Simulation summary

We ran r2SCAN on Sr4BiSbO (I4mm) and found that its unit cell volume is 438.8 Å³ and its number of atoms in the cell is 14.
We ran r²SCAN+rVV10 on FeMnNiO4 (Imma) and found that its unit cell volume (Z = 4) is 283.4 Å³.
When Co5H3La (Amm2) is calculated with r2SCAN, the unit cell volume (Z = 2) is 194.4 Å³.
When Co2Ga2Ge (P-3m1) is calculated with MACE-MPA-0 (machine-learned potential), the unit cell volume is 68.66 Å³ and the number of formula units Z is 1.
We ran r2SCAN on LiMgMn3Si8B48 (Pm) and found that its unit cell volume (Z = 1) is 562.4 Å³ and its volume per atom is 9.220 Å³.
We ran HSE06 on PbSnTe2 (R3m) and found that its unit cell volume (hexagonal axes) is 419.9 Å³ and its number of atoms in the cell is 12.
When AlAs2S5Tl (P1) is calculated with r2SCAN, the unit cell volume is 229.9 Å³ and the number of atoms in the cell is 9.
When C15 LaRh2 is calculated with r2SCAN, the unit cell volume is 448.1 Å³ and the number of atoms in the cell is 24.
We ran PBEsol on MgNdOP (R-3m) and found that its unit cell volume (hexagonal axes) is 438.4 Å³ and its number of formula units Z is 6.
We ran PBE+D3 on 1T-SnSe2 (P-3m1) and found that its unit cell volume (3 atoms) is 76.74 Å³ and its volume per atom is 25.58 Å³.
We ran PET-OMat-S (machine-learned potential) on Mo3NiV4 (P4/mmm) and found that its unit cell volume (8 atoms) is 111.8 Å³ and its volume per atom is 13.97 Å³.
When KAlSbCl7 (R3) is calculated with PBE, the unit cell volume (hexagonal axes) is 1120 Å³ and the number of formula units Z is 3.
When Ag2GeHgTe4 (I-4) is calculated with HSE06+D3, the unit cell volume is 489.9 Å³ and the number of formula units Z is 2.
When AgGa3Sc2 (Fmmm) is calculated with r2SCAN, the unit cell volume (Z = 8) is 867.4 Å³ and the volume per atom is 18.07 Å³.
We ran LDA on YNi4Ga (Cmmm) and found that its unit cell volume is 157.8 Å³ and its number of formula units Z is 2.
When Fe8NiPt3 (P2/m) is calculated with HSE06, the unit cell volume (12 atoms) is 162.2 Å³.
When GaLuTe3 (Cmc2_1) is calculated with BEEF-vdW, the unit cell volume (20 atoms) is 719.2 Å³.
We ran r2SCAN on IrPTi (P-62m) and found that its unit cell volume (Z = 3) is 125.8 Å³.
When SrCuScN (P4/nmm) is calculated with r2SCAN, the unit cell volume is 157.3 Å³ and the number of atoms in the cell is 8.
We ran PET-OMat-S (machine-learned potential) on Au3Cr (I4/mmm) and found that its unit cell volume (Z = 2) is 137.5 Å³.
We ran WC on Ni2P2Zr (I4/mmm) and found that its unit cell volume is 128.1 Å³ and its number of atoms in the cell is 10.
When Li (Fm-3m) is calculated with BLYP (remark: doubtful: the k-mesh, or the interpolation on it, may be too coarse), the unit cell volume is 77.82 Å³, the number of atoms in the cell is 4 and the volume per atom is 19.45 Å³.
We ran r2SCAN on GaRe3 (Cmcm) and found that its unit cell volume is 237.1 Å³ and its number of formula units Z is 4.
When Mg2SSe (R-3m) is calculated with LDA, the unit cell volume (hexagonal axes) is 218.5 Å³ and the number of formula units Z is 3.